Simulation summary

Within r²SCAN, SrAcCuO4 (Cmcm) is found to have an E_hull of 0.0 meV/atom, a cohesive energy of the solid of 5.42 eV per atom, a calculated density of 7.65 g/cm3 and a spin-orbit-corrected formation energy per atom of -2.480 eV per atom.
a FeAl contact to c-BN (001) was studied in r2SCAN with HSE06 band edges (remark: this method failed its lab check), where its n-type barrier height equals 2.94 eV and its p-type barrier height equals 2.85 eV.